DFT results

Crystal, Symmetry, Case, Functional, Result
zirconium nitride Zr3N4, R-3m, "(0001) in-plane biaxial strain of +1.6%, no out-of-plane cell relaxation", r2SCAN, mean nearest-neighbor separation 2.177 Å; shortest Zr nearest-neighbour distance 2.077 Å; maximum first-shell bond length around zirconium 2.312 Å
ordered In0.2Ga0.8As, I-4, lattice fixed to that of InGa4P5, r2SCAN, mean nearest-neighbor separation 2.383 Å; average distance from the As site to its 4 nearest neighbors 2.401 Å
AgCuHgSnS4, I-4, "+1.5% biaxial strain in the (100) plane, other dimensions held", r2SCAN, mean nearest-neighbor separation 2.403 Å; shortest Sn nearest-neighbour distance 2.455 Å; maximum first-shell bond length around tin 2.455 Å
TlGeBiI6, P312, lattice fixed to that of CsGeBiI6, HSE06, mean nearest-neighbor separation 3.141 Å; average distance from the Tl site to its 6 nearest neighbors 3.851 Å